Computed values

Crystal; Symmetry; System; Method; Remark; Result
tetradymite-type Sb2Te2Se; -; selenium-on-tellurium antisite defect (Se_Te), in the growth regime where the defect forms most readily; r²SCAN+rVV10 with HSE06 band edges; -; defect formation energy at the valence band maximum (q = 0) 0.05 eV
vanadium oxytrifluoride; P21/c, monoclinic; oxygen-on-fluorine antisite defect (O_F), 4e site (0.15, 0.64, 0.05), in equilibrium with the decomposition products of the host; r²SCAN+rVV10 with HSE06 band edges; -; "defect formation energy at the valence band maximum (q = +2) -1.61 eV; defect formation energy at the valence band maximum (q = 0) 1.97 eV; defect formation energy at the valence band maximum (q = -1) 5.12 eV"
kiddcreekite Cu6SnWS8; -; aluminum-on-tin substitution (Al_Sn), in the growth regime where the defect forms most readily; r²SCAN with HSE06 band edges; further charges may be stable; defect formation energy at the valence band maximum (q = -1) 0.62 eV
LaSiP3; P21/c, monoclinic; silicon vacancy defect (Vac_Si), in the growth regime where the defect forms most readily; r²SCAN with HSE06 band edges; further charges may be stable; "defect formation energy at the valence band maximum (q = +2) 1.50 eV; defect formation energy at the valence band maximum (q = +1) 1.61 eV; defect formation energy at the valence band maximum (q = 0) 1.14 eV; defect formation energy at the valence band maximum (q = -1) 2.50 eV; defect formation energy at the valence band maximum (q = -2) 3.70 eV"
MgZnSeS; P3m1, trigonal; lithium-on-zinc substitution (Li_Zn), in the growth regime where the defect forms most readily; r²SCAN with HSE06 band edges; -; "defect formation energy at the valence band maximum (q = +1) 0.64 eV; defect formation energy at the valence band maximum (q = 0) 0.86 eV; defect formation energy at the valence band maximum (q = -1) 1.43 eV"
Ta2FePtSn2; I-42d, tetragonal; indium-on-tin substitution (In_Sn), in the growth regime where the defect forms most readily; r²SCAN with HSE06 band edges; -; "defect formation energy at the valence band maximum (q = 0) 1.24 eV; defect formation energy at the valence band maximum (q = -1) 1.34 eV"
NaLi3SiO4; I41/a, tetragonal; nitrogen-on-oxygen substitution (N_O), 16f position, fractional coordinates 0.05, 0.42, 0.7, synthesis conditions most favouring the defect; r²SCAN with HSE06 band edges; -; "defect formation energy at the valence band maximum (q = +1) 0.40 eV; defect formation energy at the valence band maximum (q = 0) 1.90 eV; defect formation energy at the valence band maximum (q = -1) 5.06 eV"
zinc oxalate; P21/c, monoclinic; fluorine-on-oxygen substitution (F_O), Wyckoff position 4e (0.2, 0.2, 0.82), at the chemical potential limit most favorable to the defect; r²SCAN with HSE06 band edges; further charges may be stable; "defect formation energy at the valence band maximum (q = +1) -0.82 eV; defect formation energy at the valence band maximum (q = 0) 2.42 eV; defect formation energy at the valence band maximum (q = -1) 6.51 eV"
AgCd2GaSe4; I-42m; N on Se's site, in the growth that favours it most; r²SCAN+rVV10 with HSE06 band edges; further charges may be stable; "defect formation energy at the valence band maximum (q = +2) 4.60 eV; defect formation energy at the valence band maximum (q = +1) 4.56 eV; defect formation energy at the valence band maximum (q = 0) 3.67 eV; defect formation energy at the valence band maximum (q = -1) 4.02 eV"
ternary skutterudite Rh2Ge3Se3; R-3; Sb on Se's site, site 18f at 0.02 0.19 0.33, in the growth that favours it most; r²SCAN with HSE06 band edges; -; "defect formation energy at the valence band maximum (q = 0) 0.64 eV; defect formation energy at the valence band maximum (q = -1) 0.64 eV"
Ca2MgAs2; Cmc21; interstitial Mg, in the growth that favours it most; r²SCAN+rVV10 with HSE06 band edges; further charges may be stable; "defect formation energy at the valence band maximum (q = +2) -1.61 eV; defect formation energy at the valence band maximum (q = +1) 0.20 eV; defect formation energy at the valence band maximum (q = 0) 2.07 eV"
calcium indium sulfide; Cccm, orthorhombic; calcium-on-indium antisite defect (Ca_In), in the growth regime where the defect forms most readily; r²SCAN with HSE06 band edges; -; "defect formation energy at the valence band maximum (q = +1) 1.13 eV; defect formation energy at the valence band maximum (q = 0) 1.83 eV; defect formation energy at the valence band maximum (q = -1) 2.61 eV"
Cd4Se3S; Pmn21, orthorhombic; sulfur vacancy defect (Vac_S), in the growth regime where the defect forms most readily; r²SCAN+rVV10 with HSE06 band edges; further charges may be stable; "defect formation energy at the valence band maximum (q = +2) -0.48 eV; defect formation energy at the valence band maximum (q = +1) 0.87 eV; defect formation energy at the valence band maximum (q = 0) 1.15 eV"
rutile TiO2; P42/mnm; Pt on Ti's site, in the growth that favours it most; r²SCAN with HSE06 band edges; -; "defect formation energy at the valence band maximum (q = +1) -0.32 eV; defect formation energy at the valence band maximum (q = 0) 0.47 eV; defect formation energy at the valence band maximum (q = -1) 3.17 eV; defect formation energy at the valence band maximum (q = -2) 6.04 eV"
RhPSe; P213; Sb on Se's site, in the growth that favours it most; r²SCAN with HSE06 band edges; -; "defect formation energy at the valence band maximum (q = 0) 1.81 eV; defect formation energy at the valence band maximum (q = -1) 1.82 eV"
LiTaO2; P63/mmc; C on O's site, in the growth that favours it most; r²SCAN with HSE06 band edges; -; defect formation energy at the valence band maximum (q = -2) 4.91 eV